Calculated properties

## SnSi3 [P3m1]
PET-OMat-S (machine-learned potential) results
unit-cell volume: 379.8 Å³
number of formula units Z: 4

## AlCuLa [P-62m]
SevenNet-0 (machine-learned potential) results
unit-cell volume (9 atoms): 193.1 Å³

## TiBaSe3 [P3m1]
DFT (PBEsol) results
unit-cell volume (Z = 1): 130.6 Å³
volume per atom: 26.12 Å³

## MnCl3 [P-1]
r²SCAN+U+rVV10 results
unit-cell volume: 185.2 Å³
number of atoms in the cell: 8
volume per atom: 23.15 Å³

## CoCuAg2O4 [P2/m]
r²SCAN+U results
unit-cell volume: 90.24 Å³
number of formula units Z: 1

## Pt2ScSi3 [C2/m]
r2SCAN meta-GGA results
unit-cell volume (Z = 4): 393.1 Å³
volume per atom: 16.38 Å³

## Co2Hf [Fd-3m]
vdW-DF2 results
unit-cell volume (24 atoms): 342.3 Å³

## PtCoRuSi6 [P3m1]
DFT (PBEsol) results
unit-cell volume: 129.1 Å³
number of atoms in the cell: 9

## ordered InP0.5As0.5 [Cm]
PET-OMat-S (machine-learned potential) results
unit-cell volume (24 atoms): 672.6 Å³

## Tl2Ge2Cl3Br3 [P-4m2]
DFT (PBEsol) results
unit-cell volume: 291.0 Å³
number of formula units Z: 1
volume per atom: 29.10 Å³

## Ag3NiPt2 [C2/m]
HSE06 hybrid DFT results
unit-cell volume: 184.7 Å³
number of atoms in the cell: 12
volume per atom: 15.39 Å³

## Zn5Pd4Ru [P4/mmm]
PET-MAD-S 1.6 (machine-learned potential) results
unit-cell volume (Z = 1): 138.0 Å³
volume per atom: 13.80 Å³